{"compound": "ZnInAlSe4", "space_group": "I-4", "method": "r2SCAN+rVV10 shifted to the HSE06 gap", "calculated onset–gap separation (E_onset − E_gap) [eV]": 0.03, "threshold energy for direct absorption of 10 per micrometer [eV]": 3.33, "coefficient of direct absorption for 589 nm light [per μm]": 0.00, "maximum theoretical PV efficiency for a 0.5-micrometer-thick absorber (direct absorption only) [%]": 10.7}
{"compound": "Cs2Li2OIBr", "space_group": "I4mm", "method": "r2SCAN", "m_e* [m_0]": 0.62}
{"compound": "Ba2MnPt4Sn3", "space_group": "P-4m2", "method": "r2SCAN", "EFG tensor eigenvalue V_zz for Ba [×10²¹ V/m²]": -2.21, "Ba NQCC (absolute value) [MHz]": 12.6, "Ba NQR frequency ν_NQR (highest line) [MHz]": 6.33, "EFG tensor eigenvalue V_zz for Mn [×10²¹ V/m²]": 4.21, "Mn-site field-gradient asymmetry parameter": 0.00}
{"compound": "strontianite (SrCO3)", "system": "free carriers (electrons)", "method": "HSE06+SOC", "maximum PF/τ at 300 K [×10¹⁰ W/(m K² s)]": 3.9, "maximum PF/τ at 600 K [×10¹⁰ W/(m K² s)]": 11, "maximum PF/τ at 900 K [×10¹⁰ W/(m K² s)]": 18}
{"compound": "NbRuCoTi", "space_group": "F-43m", "method": "LDA", "remark": "not the ground state", "density of electronic states g(E) within roughly 0.2 eV on either side of the Fermi level [states/eV per atom]": 1.039, "mean Fermi velocity ⟨v_F⟩ [10⁵ m/s]": 2.785, "spin polarization P close to the Fermi level [%]": 1.25, "largest local spin magnetic moment μ_spin [μ_B]": 0.947}
{"compound": "tetragonal spinel CuCr2O4", "system": "(0 0 1) facet, Cu-terminated, with Cr2O4 beneath, from the bulk band edges", "method": "r2SCAN", "surface ionisation energy [eV]": 4.5}
{"compound": "Pd2Te2Se", "space_group": "P21/m", "method": "r2SCAN", "EFG tensor eigenvalue V_zz for Se [×10²¹ V/m²]": 4.63, "Se-site field-gradient asymmetry parameter": 0.95}
{"compound": "βI-Li2CoSiO4", "method": "r2SCAN+U and HSE06", "frequency of the highest polar LO mode [1/cm]": 1013}